{"formula": "NiAl2Si", "sg": "P-3m1", "xc": "DFT (r2SCAN)", "main component Vzz of the EFG tensor at Ni [×10²¹ V/m²]": 0.95, "EFG asymmetry parameter η at the Ni site": 0.00, "absolute value of eQV_zz/h at the nickel nucleus [MHz]": 3.71, "Ni NQR frequency ν_NQR (highest line) [MHz]": 1.85, "main component Vzz of the EFG tensor at Al [×10²¹ V/m²]": 1.42, "EFG asymmetry parameter η at the Al site": 0.00}
{"formula": "MgCrPd6 (001) surface", "sg": "P4/mmm", "case": "MgPd termination above 2 Pd and, on the other side, 2 Pd termination above CrPd", "xc": "DFT (r2SCAN)", "mean E_surf [J m-2]": 1.57, "average isotropic surface stress (positive = tensile) [N/m]": 1.9}
{"formula": "Zr6B2CS3", "sg": "C2/m", "xc": "DFT (r2SCAN)", "formation enthalpy [eV per atom]": -1.42}
{"formula": "La2Ni2O5", "sg": "C2/c", "xc": "r2SCAN+U", "formation enthalpy [eV per atom]": -2.55}
{"formula": "C16H16", "sg": "P21/c", "xc": "r2SCAN+rVV10 shifted to the HSE06 gap", "long-wavelength limit of the optical refractive index n∞": 1.85, "ion-clamped dielectric constant": 3.43, "refractive index at 589 nm": 1.93, "double refraction at long wavelengths": 0.404, "birefringence value (Δn) at λ = 589 nm": 0.485, "Abbe no.": 14}
{"formula": "C5H10CdN4O4S2", "sg": "P212121", "case": "at 4 GPa", "xc": "PBEsol+D3(BJ)", "effective mass of electrons [m₀]": 3.07}
{"formula": "TlRe6Se8Cl3", "sg": "P-1", "xc": "DFT (r2SCAN)", "mean Bader effective charge QB of Tl [e]": 0.76, "mean Bader effective charge QB of Re [e]": 0.79, "mean Bader effective charge QB of Se [e]": -0.46, "mean Bader effective charge QB of Cl [e]": -0.61}
{"formula": "Cs2RbAsF6", "sg": "Fm-3m", "case": "+0.8% strain applied along the [110] axis", "xc": "mBEEF", "energy relative to the unstrained structure [meV/atom]": 0.096, "axial stress under uniaxial loading (tensile positive) [GPa]": 0.231}
{"formula": "Mg8Rh2In", "sg": "C2/m", "xc": "DFT (r2SCAN)", "C44 [GPa]": 21.0, "C55 [GPa]": 18.6, "C66 [GPa]": 3.8, "C15 [GPa]": -13.1, "C25 [GPa]": 18.5, "C35 [GPa]": 6.3}
{"formula": "Cs3Fe2Cl9", "sg": "P-3m1", "xc": "r2SCAN+U+rVV10", "density of states effective mass for electrons [m₀]": 6.1, "conduction-band effective DOS at 300 K [per cm³]": 3.8e+20, "energy separation to the next conduction band of the same spin [eV]": 0.04, "mh* [m₀]": 2.8, "valence-band density-of-states effective mass [m₀]": 7.0, "effective density of states at the valence band edge at 300 K [per cm³]": 4.6e+20}
{"formula": "Sr2Ca3Mg", "sg": "Cmmm", "xc": "DFT (r2SCAN)", "NN Ca–Mg separation [Å]": 3.54, "NN Sr–Ca separation [Å]": 3.72}
{"formula": "Ca6STeSe4", "sg": "C2/m", "xc": "DFT (r2SCAN)", "atomic volume [Å3/atom]": 26.8}
{"formula": "MgAs2", "sg": "I4122", "xc": "HSE06 + SOC", "a-axis electrical conductivity per relaxation time σ/τ of the undoped material at 900 K [×10¹⁸ per Ω m s]": 0.00029, "undoped conductivity σ along lattice vector c divided by scattering time τ at 900 K [×10¹⁸ per Ω m s]": 0.00050}
{"formula": "C6HOF5", "sg": "P21/c", "xc": "r2SCAN+rVV10", "density of states effective mass for electrons [m₀]": 0.64, "conduction-band effective DOS at 300 K [per cm³]": 1.3e+19, "E_CB2 − E_CB1 [eV]": 0.81, "mh* [m₀]": 11, "valence-band density-of-states effective mass [m₀]": 15, "effective density of states at the valence band edge at 300 K [per cm³]": 1.4e+21}
{"formula": "Mn2TaAl", "sg": "P4/mmm", "xc": "DFT (r2SCAN)", "⟨ε2^inter⟩ (800–2500 nm)": 24}
{"formula": "Ag2LiAsTeSe3", "sg": "P1", "xc": "DFT (r2SCAN)", "density [g/cm^3]": 5.263, "mean distance to the closest neighbouring atom [Å]": 2.475, "a [Å]": 5.990, "unit cell dimension b [Å]": 6.138, "c-axis length [Å]": 7.069, "mean Se–neighbor distance (4 nearest neighbors) [Å]": 2.566}
{"formula": "MgAg3Al2", "sg": "P63/mmc", "xc": "DFT (r2SCAN)", "volume-normalised absorption cross-section of a small spherical particle in water over 400–700 nm [μm²/μm³]": 10, "volume-normalised absorption cross-section of a small spherical particle in water over 700–1350 nm [μm²/μm³]": 3.4}
{"formula": "Na2ZrSb2Se6", "sg": "C2/m", "xc": "hybrid DFT (HSE06)", "calculated smallest direct gap [eV]": 1.72, "calculated band gap including spin-orbit coupling [eV]": 1.54, "calculated direct band gap with SOC [eV]": 1.66}
{"formula": "MgNiCu2", "sg": "P4/mmm", "xc": "DFT (r2SCAN)", "formation enthalpy [eV per atom]": -0.06}
{"formula": "Rb2K3NaBr6", "sg": "C2/m", "xc": "r2SCAN+rVV10", "⟨V_Bader⟩(Rb) [Å3]": 28.4, "⟨V_Bader⟩(K) [Å3]": 22.2, "⟨V_Bader⟩(Na) [Å3]": 10.9, "⟨V_Bader⟩(Br) [Å3]": 47.8}
{"formula": "RbIBrF", "sg": "R3m", "xc": "r2SCAN+rVV10 shifted to the HSE06 gap", "long-wavelength limit of the optical refractive index n∞": 1.73, "ion-clamped dielectric constant": 3.00, "refractive index at 589 nm": 1.78, "double refraction at long wavelengths": 0.493, "birefringence value (Δn) at λ = 589 nm": 0.562, "Abbe no.": 20}
{"formula": "Ti6CuSe2", "sg": "P-62m", "xc": "DFT (r2SCAN)", "Ti 3d PDOS per atom integrated over occupied states": 3.1, "band center ε_3d − EF of occupied Ti states [eV]": -1.60, "Cu 3d PDOS per atom integrated over occupied states": 9.5, "band center ε_3d − EF of occupied Cu states [eV]": -4.13, "Se 4p PDOS per atom integrated over occupied states": 4.5, "band center ε_4p − EF of occupied Se states [eV]": -5.93}
{"formula": "RbSn3As3", "sg": "Pnma", "xc": "r2SCAN+rVV10", "energy above the hull (EAH) [meV/atom]": 0.0, "crystal binding energy relative to isolated atoms [eV per atom]": 3.25, "density [g/cm^3]": 5.28, "heat of formation with spin-orbit effects included [eV per atom]": -0.327}
{"formula": "BaLaMnSe3", "sg": "Cmcm", "xc": "r2SCAN+rVV10", "main component Vzz of the EFG tensor at Ba [×10²¹ V/m²]": 3.42, "EFG asymmetry parameter η at the Ba site": 0.95, "absolute value of eQV_zz/h at the barium nucleus [MHz]": 19.5, "Ba NQR frequency ν_NQR (highest line) [MHz]": 11.1, "main component Vzz of the EFG tensor at La [×10²¹ V/m²]": 3.98, "EFG asymmetry parameter η at the La site": 0.29}